Computed values

With r²SCAN, we obtain for Cs2Al2O(AsO4)2 in P-1 a n(Cs 5p) per atom summed over filled states of 5.9, an occupied Cs 5p band centre relative to the VBM of -5.70 eV, a n(Al 3p) per atom summed over filled states of 0.7, an occupied Al 3p band centre relative to the VBM of -3.40 eV, a n(As 4s) per atom summed over filled states of 0.5 and an occupied As 4s band centre relative to the VBM of -8.36 eV. With r²SCAN+rVV10, we obtain for sodium lithium cadmium iodide (Na3Li3CdI8) in R-3m a n(Cd 4d) per atom summed over filled states of 10, an occupied Cd 4d band centre relative to the VBM of -7.50 eV, a n(I 5p) per atom summed over filled states of 5.7 and an occupied I 5p band centre relative to the VBM of -1.23 eV. With r²SCAN+rVV10, we obtain for CsAgPaTe4 in P21/m a n(Cs 5p) per atom summed over filled states of 6.0, a centroid of the occupied Cs 5p PDOS (EF = 0) of -9.22 eV, a n(Ag 4d) per atom summed over filled states of 9.8, a centroid of the occupied Ag 4d PDOS (EF = 0) of -4.96 eV, a n(Pa 6d) per atom summed over filled states of 2.9 and a n(Pa 5f) per atom summed over filled states of 1.8. With r²SCAN+rVV10, we obtain for RbNbBr3Cl3 in R3m a n(Rb 4p) per atom summed over filled states of 6.0, an occupied Rb 4p band centre relative to the VBM of -9.32 eV, a n(Nb 4d) per atom summed over filled states of 3.5, a n(Br 4p) per atom summed over filled states of 5.3, an occupied Br 4p band centre relative to the VBM of -1.49 eV and a n(Cl 3p) per atom summed over filled states of 5.4. Calculations on intermetallic Rh2MoIn in P4/mmm with r²SCAN yield a n(Rh 4d) per atom summed over filled states of 8.3, a centroid of the occupied Rh 4d PDOS (EF = 0) of -2.92 eV, a n(Mo 4d) per atom summed over filled states of 5.0, a centroid of the occupied Mo 4d PDOS (EF = 0) of -2.85 eV, a n(In 5s) per atom summed over filled states of 1.0 and a centroid of the occupied In 5s PDOS (EF = 0) of -6.93 eV. With r²SCAN, we obtain for Na5ErMo4O16 in I41/a a n(Er 5d) per atom summed over filled states of 1.1, an occupied Er 5d band centre relative to the VBM of -2.85 eV, a n(Mo 4d) per atom summed over filled states of 3.4, an occupied Mo 4d band centre relative to the VBM of -3.61 eV, a n(O 2p) per atom summed over filled states of 4.8 and an occupied O 2p band centre relative to the VBM of -1.87 eV. Calculations on TiPdZnAl in F-43m with r²SCAN yield a n(Al 3p) per atom summed over filled states of 2.9 and a centroid of the occupied Al 3p PDOS (EF = 0) of -3.81 eV. With r²SCAN, we obtain for lithium yttrium rhenium nitride (Li2YReN4) in C2 a n(Y 4d) per atom summed over filled states of 1.4, an occupied Y 4d band centre relative to the VBM of -2.36 eV, a n(Re 5d) per atom summed over filled states of 4.2, an occupied Re 5d band centre relative to the VBM of -4.14 eV, a n(N 2p) per atom summed over filled states of 4.2 and an occupied N 2p band centre relative to the VBM of -2.14 eV. Calculations on cobalt tin antimonide (CoSn6Sb) in C2/m with r²SCAN yield a n(Sb 5s) per atom summed over filled states of 1.6, a centroid of the occupied Sb 5s PDOS (EF = 0) of -9.50 eV, a n(Sb 5p) per atom summed over filled states of 3.4 and a centroid of the occupied Sb 5p PDOS (EF = 0) of -3.21 eV. Calculations on Pt5Sb2 in Cmcm with r²SCAN yield a n(Pt 5d) per atom summed over filled states of 9.0, a centroid of the occupied Pt 5d PDOS (EF = 0) of -3.46 eV, a n(Sb 5s) per atom summed over filled states of 1.7, a centroid of the occupied Sb 5s PDOS (EF = 0) of -10.23 eV, a n(Sb 5p) per atom summed over filled states of 3.1 and a centroid of the occupied Sb 5p PDOS (EF = 0) of -4.79 eV. With r²SCAN+rVV10, we obtain for K3Pm3NpS8 in R-3m a n(S 3p) per atom summed over filled states of 4.8 and an occupied S 3p band centre relative to the VBM of -2.00 eV. Calculations on barium lanthanum tantalum nitride (BaLa2Ta2N6) in I4/mmm with r²SCAN yield a n(Ba 5p) per atom summed over filled states of 5.9, a centroid of the occupied Ba 5p PDOS (EF = 0) of -12.22 eV, a n(La 5d) per atom summed over filled states of 1.3, a centroid of the occupied La 5d PDOS (EF = 0) of -3.05 eV, a n(La 4f) per atom summed over filled states of 0.2 and a centroid of the occupied La 4f PDOS (EF = 0) of -2.21 eV.